DFT results

Calculations on Ba3Mg2Au4Ga2 (P-3m1) with r²SCAN yield a gallium electric field gradient (Vzz) of 9.55 ×10²¹ V/m², a gallium electric field gradient (EFG) asymmetry parameter of 0.00, a magnitude of e²qQ/h at the Ga site of 39.5 MHz and a maximum gallium nuclear quadrupole resonance (NQR) frequency of 19.7 MHz. With r²SCAN+rVV10, we obtain for monoclinic Ta2PdSe4S2 (C2/m) a tantalum electric field gradient (Vzz) of -12.9 ×10²¹ V/m², a tantalum electric field gradient (EFG) asymmetry parameter of 0.87, a magnitude of e²qQ/h at the Ta site of 989 MHz, a maximum tantalum nuclear quadrupole resonance (NQR) frequency of 195 MHz, a sulfur electric field gradient (Vzz) of 6.87 ×10²¹ V/m² and a sulfur electric field gradient (EFG) asymmetry parameter of 0.82. Calculations on tetragonal scandium cobalt iridium boride (Sc2CoIr5B2) (P4/mbm) with r²SCAN yield a scandium electric field gradient (Vzz) of -1.11 ×10²¹ V/m², a magnitude of e²qQ/h at the Sc site of 5.93 MHz, a maximum scandium nuclear quadrupole resonance (NQR) frequency of 1.27 MHz and a cobalt electric field gradient (EFG) asymmetry parameter of 0.00. With r²SCAN+U, we obtain for tetragonal cesium plutonium oxide (Cs4PuO5) (I4) a cesium electric field gradient (Vzz) of -12.6 ×10²¹ V/m², a cesium electric field gradient (EFG) asymmetry parameter of 0.69, a magnitude of e²qQ/h at the Cs site of 1.04 MHz and a maximum cesium nuclear quadrupole resonance (NQR) frequency of 0.212 MHz. With r²SCAN+rVV10, we obtain for Ba6AsP3 (R3) an arsenic electric field gradient (Vzz) of 2.20 ×10²¹ V/m², an arsenic electric field gradient (EFG) asymmetry parameter of 0.00, a magnitude of e²qQ/h at the As site of 16.5 MHz and a maximum arsenic nuclear quadrupole resonance (NQR) frequency of 8.26 MHz. Calculations on orthorhombic Ag-Au-Al compound Ag5Au6Al (Cmmm) with r²SCAN yield an aluminum electric field gradient (Vzz) of -0.34 ×10²¹ V/m², an aluminum electric field gradient (EFG) asymmetry parameter of 0.29, a magnitude of e²qQ/h at the Al site of 1.20 MHz and a maximum aluminum nuclear quadrupole resonance (NQR) frequency of 0.355 MHz. With r²SCAN+rVV10, we obtain for hexagonal LiAsF6·3H2O (P63mc) a lithium electric field gradient (Vzz) of 0.023 ×10²¹ V/m², a lithium electric field gradient (EFG) asymmetry parameter of 0.00, a magnitude of e²qQ/h at the Li site of 0.022 MHz, a maximum lithium nuclear quadrupole resonance (NQR) frequency of 0.011 MHz, a hydrogen electric field gradient (Vzz) of 4.16 ×10²¹ V/m² and a hydrogen electric field gradient (EFG) asymmetry parameter of 0.11. Calculations on monoclinic K5H3F2 (C2/m) with r²SCAN yield a fluorine electric field gradient (Vzz) of -0.168 ×10²¹ V/m² and a fluorine electric field gradient (EFG) asymmetry parameter of 0.78. Calculations on tetragonal Cu2FeSiSe4 (I-42m) with r²SCAN yield a copper electric field gradient (Vzz) of -1.09 ×10²¹ V/m², a copper electric field gradient (EFG) asymmetry parameter of 0.06, a magnitude of e²qQ/h at the Cu site of 5.81 MHz, a maximum copper nuclear quadrupole resonance (NQR) frequency of 2.91 MHz, an iron electric field gradient (Vzz) of -11.3 ×10²¹ V/m² and an iron electric field gradient (EFG) asymmetry parameter of 0.03. With r²SCAN, we obtain for orthorhombic Ba-Rh-Sn compound BaRhSn2 (Cmcm) a tin electric field gradient (Vzz) of 8.69 ×10²¹ V/m² and a tin electric field gradient (EFG) asymmetry parameter of 0.43. Calculations on orthorhombic Cs-Zn-Pb compound Cs2ZnPb (Cmcm) with r²SCAN yield a cesium electric field gradient (Vzz) of -2.85 ×10²¹ V/m², a cesium electric field gradient (EFG) asymmetry parameter of 0.04, a magnitude of e²qQ/h at the Cs site of 0.236 MHz, a maximum cesium nuclear quadrupole resonance (NQR) frequency of 0.051 MHz, a zinc electric field gradient (Vzz) of -11.7 ×10²¹ V/m² and a zinc electric field gradient (EFG) asymmetry parameter of 0.41. Calculations on Rb3Mn2Cl4F3 (Imm2) with r²SCAN+U yield a manganese electric field gradient (Vzz) of 3.32 ×10²¹ V/m², a manganese electric field gradient (EFG) asymmetry parameter of 0.98, a magnitude of e²qQ/h at the Mn site of 26.5 MHz and a maximum manganese nuclear quadrupole resonance (NQR) frequency of 7.02 MHz.